Computed values

1. Ba6Te3SeS2 [C2/m], Se vacancy (V_{Se}), in the growth environment that most promotes this defect: r²SCAN+rVV10 with HSE06 band edges (remark: further charges may be stable) formation energy at the VBM for charge state +2 -2.96 eV, formation energy at the VBM for charge state +1 -1.91 eV, formation energy at the VBM for charge state 0 0.34 eV